First-principles data

Calculations on O migration by the vacancy mechanism in Si (diamond-cubic, on Si's site, paired with a vacancy of Si, charge -1, unpaired electrons: 1) with r2SCAN (remark: The program warned of excitonic_instability at the lowest form or on the highest hop, so an electronic state may not be the lowest; In HSE06 the form with 3 unpaired electrons is 0.09 eV lower, and its own barrier is 2.28 eV; this method missed its lab check) yield a migration barrier (in all three dimensions) of 1.73 eV.